DFT results

Formula, Space group, Functional, Result
Ga2AlP3, I-4m2, AM05, volume of the conventional unit cell 247.5 Å³; number of atoms in the cell 12
EuAu5, "P6/mmm, #191", r²SCAN, volume of the conventional unit cell (6 atoms) 126.1 Å³
Sr3Rh2O7, "I4/mmm, #139", MACE-MPA-0 (machine-learned potential), volume of the conventional unit cell 326.5 Å³; number of atoms in the cell 24
ScRhPtPd, "Pmmm, #47", MACE-MPA-0 (machine-learned potential), volume of the conventional unit cell 63.80 Å³; number of atoms in the cell 4; volume per atom 15.95 Å³
YZn3Al4, P4/mmm, HSE06, volume of the conventional unit cell (8 atoms) 146.1 Å³; volume per atom 18.26 Å³
SrPb3S4, "Cmmm, #65", HSE06+D3, volume of the conventional unit cell 410.2 Å³; number of atoms in the cell 16; volume per atom 25.64 Å³
Ti6Cd2P, "P-62m, #189", rMS-RPBEl, volume of the conventional unit cell 157.6 Å³; number of formula units Z 1; volume per atom 17.51 Å³
ilmenite-type zinc metatitanate, "R-3, #148", r2SCAN+rVV10, "volume of the conventional unit cell (hexagonal axes, 30 atoms) 306.3 Å³; volume per atom 10.21 Å³"
CsNaInBi, "R3m, #160", PET-OMAD-S (machine-learned potential), "volume of the conventional unit cell (hexagonal axes, Z = 3) 486.1 Å³"
Ba8Ag7SnTe8F8, F222, r2SCAN+rVV10, volume of the conventional unit cell 3237 Å³; number of formula units Z 4
CsCNO, Pnma, PBEsol, volume of the conventional unit cell 375.3 Å³; number of formula units Z 4; volume per atom 23.46 Å³
SrCo2GeP, "I4mm, #107", r2SCAN+rVV10, volume of the conventional unit cell (10 atoms) 168.8 Å³
TaGa3, "Pm-3m, #221", LDA, volume of the conventional unit cell 61.05 Å³; number of formula units Z 1
Pt, Fm-3m, PBEsol, volume of the conventional unit cell (4 atoms) 60.06 Å³; volume per atom 15.01 Å³
PdNiSi2, Pmn21, PBEsol, volume of the conventional unit cell 105.9 Å³; number of formula units Z 2
TaNb2Si3Ge3, "C2, #5", r²SCAN, volume of the conventional unit cell 275.4 Å³; number of formula units Z 2
In4Ga2AsP5, "Cm, #8", r²SCAN, volume of the conventional unit cell 581.0 Å³; number of formula units Z 2; volume per atom 24.21 Å³
Pd2AuAl, "P4/mmm, #123", r²SCAN, volume of the conventional unit cell (4 atoms) 60.44 Å³
MgCdO2, "P-4m2, #115", PBE+D3(BJ), volume of the conventional unit cell 56.25 Å³; number of formula units Z 1
Na2CoO2, "Pnma, #62", r²SCAN, volume of the conventional unit cell 272.0 Å³; number of atoms in the cell 20; volume per atom 13.60 Å³
SrCd4Ge3, "P4/mmm, #123", MACE-MPA-0 (machine-learned potential), volume of the conventional unit cell (Z = 1) 194.0 Å³
NaCa3TiO5, "C2/m, #12", r²SCAN, volume of the conventional unit cell 505.6 Å³; number of formula units Z 4; volume per atom 12.64 Å³
wurtzite MgO, P63mc, PBEsol, volume of the conventional unit cell 47.46 Å³; number of formula units Z 2
CdCl2-type NiCl2, R-3m, r2SCAN+rVV10, "volume of the conventional unit cell (hexagonal axes, Z = 3) 176.6 Å³"